## Fe<sub>3</sub>CaGe<sub>2</sub> [P6<sub>3</sub>/mmc, no. 194]
DFT-r2SCAN results
field gradient Vzz (Ca): -0.63 ×10²¹ V/m²
field gradient's asymmetry (Ca): 0.00
quadrupole coupling size (Ca): 0.626 MHz
highest NQR line (Ca): 0.134 MHz
field gradient Vzz (Ge): 2.45 ×10²¹ V/m²
field gradient's asymmetry (Ge): 0.00

## CrSeI [Pmmn, no. 59], free-standing 2D crystal, 3 ML
rVV10 results
largest spin moment on one atom: 2.950 μB

## cinnabar (HgS) [P3221], Au on Hg's site
the study of a defect (r²SCAN+rVV10, against HSE06's band edges) results
defect's formation energy in mid-gap, under the growth that favours it: 0.53 eV

## eta-carbide Cr<sub>3</sub>Nb<sub>3</sub>C
PBEsol+DMFT at 600 K with a fixed double counting, paramagnetic results
paramagnet's gap by DMFT: 0.0 eV
mass enhancement by DMFT: 1.19
electronic heat capacity coefficient γ by DMFT, per formula unit: 4.6 mJ/(mol K²)
largest instantaneous local moment along one axis by DMFT: 2.06 μB
paramagnet's largest lasting local moment along one axis by DMFT: 0.23 μB

## P63/mmc Nd(0001) on Fm-3m BaS(100)
r²SCAN+rVV10 with HSE06 band edges results
remark: this method failed a lab check: a barrier's change between two metals on one substrate; 4f levels left out
electron barrier: 0.26 eV
hole barrier: 2.81 eV

## Ru<sub>2</sub>SeS<sub>3</sub> [P2<sub>1</sub>, no. 4], electron transport
HSE06 + SOC results
Seebeck coefficient at 900 K (doping 1e+18 per cm³): -512 μV/K
Seebeck coefficient at 900 K (doping 1e+19 per cm³): -316 μV/K
Seebeck coefficient at 900 K (doping 1e+20 per cm³): -139 μV/K

## In<sub>2</sub>RhY [Cmcm, no. 63]
SCAN+rVV10 results
density of states within about 0.4 eV of the Fermi level: 0.510 states/eV per atom

## ScZrSi<sub>2</sub>Bi<sub>2</sub> [P4mm, no. 99]
WC results
density of states within about 0.2 eV of the Fermi level: 0.473 states/eV per atom

## In<sub>2</sub>Li<sub>2</sub>SeS<sub>3</sub> [C2, no. 5]
DFT-r2SCAN results
mean electron effective mass: 0.30 electron masses

## film of a-Ti<sub>0.7</sub>Al<sub>0.3</sub>O<sub>1.85</sub> on SiGe<sub>3</sub>
r²SCAN with hybrid band edges results
remark: a learned potential made the glass; this method failed its lab check
electron barrier: 0.985 eV
hole barrier: 3.488 eV

## SnAg<sub>2</sub>Ca [Fm-3m, no. 225]
DFT-r2SCAN results
bulk modulus: 64 GPa

## (0001) Sc<sub>3</sub>NaSe<sub>4</sub> surface [R-3m, no. 166]
DFT-r2SCAN results
surface energy: 0.6 J/m²

## LaSc<sub>x</sub>In<sub>1−x</sub>O<sub>3</sub> (x = 0.5)/Ba<sub>x</sub>Pb<sub>1−x</sub>ZrO<sub>3</sub> (x = 0.5) heterojunction, (001) orientation, at the in-plane lattice constant of LaSc<sub>0.5</sub>In<sub>0.5</sub>O<sub>3</sub>
a dielectric-dependent hybrid + SOC results
remark: this method failed a lab check: barrier for electrons
electron barrier from the first layer into the second: -1.631 eV

## TaS<sub>2</sub>/4H-SiC(0001) contact
r²SCAN with HSE06 band edges results
remark: this method failed its lab check
electron barrier: 0.04 eV
hole barrier: 3.10 eV

## RuV<sub>6</sub>Ge [Pm-3, no. 200]
DFT-r2SCAN results
mean Bader charge (V): 0.57 e
mean Bader charge (Ru): -2.00 e
mean Bader charge (Ge): -1.39 e

## (110) tetragonal V<sub>2</sub>MnO<sub>4</sub> surface [I4<sub>1</sub>/a, no. 88], terminated by half a plane of Mn, with 2 O beneath, from the bulk band edges
r²SCAN+U results
surface ionization energy: 4.0 eV